Calculated properties

Task: estimate the r²SCAN+rVV10 result for a Cu₂CdSnS₄(001) [I4̄2m]/LiF(100) [Fm3̄m] stack.
Answer: work of separation (WoS) 0.309 J/m^2, shortest interatomic distance across the interface 2.43 Å and dipole potential step across the interface 0.584 eV

Q: What does r²SCAN+rVV10 give for Fm-3m LiCl(100) on I-42d CuGaS2(110)?
A: The work of separation (WoS) is 0.338 J/m^2, the shortest interatomic distance across the interface is 2.41 Å and the dipole potential step across the interface is -0.868 eV.

Q: What does r²SCAN+rVV10 give for an Au(111) [Fm3̄m]/SmSI(0001) [R3̄m] stack (remark: this method failed a lab check: work of separation)?
A: The work of separation (WoS) is 0.392 J/m^2.

Q: What does r²SCAN+rVV10 give for a ZnAs(001) [Pbca]/Gd₃GaO₆(110) [Cmc2₁] stack?
A: The work of separation (WoS) is 1.24 J/m^2, the shortest interatomic distance across the interface is 1.99 Å and the dipole potential step across the interface is 1.30 eV.

Q: What does r²SCAN+rVV10 give for a GaSe(0001) [P6̄m2]/TiO₂(101) [I4₁/amd] stack?
A: The work of separation (WoS) is 0.25 J/m^2, the shortest interatomic distance across the interface is 3.03 Å and the dipole potential step across the interface is -0.09 eV.

Q: What does r²SCAN+rVV10 give for an Al(111) [Fm3̄m]/PdCoO₂(0001) [R3̄m] stack?
A: The work of separation (WoS) is 6.12 J/m^2, the shortest interatomic distance across the interface is 2.49 Å and the V_CPD is -0.42 eV.

Q: What does r²SCAN+rVV10 give for Im-3m Cs(110) on Fm-3m Co2MnSi(111), fit 2?
A: The work of separation (WoS) is 1.10 J/m^2, the shortest interatomic distance across the interface is 3.39 Å and the V_CPD is -3.04 eV.

Q: What does r²SCAN+rVV10 give for a SrHfO₃(001) [Pnma]/CoCr₂O₄(110) [Fd3̄m] stack, coincidence cell 2?
A: The work of separation (WoS) is 2.89 J/m^2, the shortest interatomic distance across the interface is 1.94 Å and the dipole potential step across the interface is -1.27 eV.

Q: What does r²SCAN+rVV10 give for a Cu(100) [Fm3̄m]/Ca₂Si(011) [Pnma] stack, coincidence cell 3 (remark: this method failed a lab check: work of separation)?
A: The work of separation (WoS) is 1.88 J/m^2.

Q: What does r²SCAN+rVV10 give for R-3m KSmS2(10-14) on P4mm BaTiO3(210)?
A: The work of separation (WoS) is 1.31 J/m^2, the shortest interatomic distance across the interface is 2.35 Å and the dipole potential step across the interface is -0.0772 eV.

Task: estimate the r²SCAN+rVV10 result for an Ag(110) [Fm3̄m]/Os(101̄1) [P6₃/mmc] stack, coincidence cell 4.
Answer: work of separation (WoS) 2.87 J/m^2, shortest interatomic distance across the interface 2.70 Å and V_CPD -1.18 eV

Q: What does r²SCAN+rVV10 give for P63/m Nb3Se4(10-10) on R-3m KLaTe2(10-14) (remark: this method failed a lab check: work of separation)?
A: The work of separation (WoS) is 1.08 J/m^2.

Q: What does r²SCAN+rVV10 give for Imma BaAg2(011) on Fm-3m TaN(100), fit 2?
A: The work of separation (WoS) is 1.11 J/m^2, the shortest interatomic distance across the interface is 2.38 Å and the V_CPD is -0.787 eV.

Q: What does r²SCAN+rVV10 give for a Sb₂Te₃(0001) [R3̄m]/MoSe₂(0001) [P6₃/mmc] stack?
A: The work of separation (WoS) is 0.27 J/m^2, the shortest interatomic distance across the interface is 3.64 Å and the dipole potential step across the interface is -0.04 eV.

Q: What does r²SCAN+rVV10 give for a LaAlO₃(101̄4) [R3̄c]/CsH(110) [Fm3̄m] stack?
A: The work of separation (WoS) is 0.96 J/m^2, the shortest interatomic distance across the interface is 1.76 Å and the dipole potential step across the interface is 2.98 eV.

Q: What does r²SCAN+rVV10 give for Pm-3m NbIr3(110) on Pm-3m FeCo(110)?
A: The work of separation (WoS) is 5.37 J/m^2, the shortest interatomic distance across the interface is 2.46 Å and the V_CPD is -0.438 eV.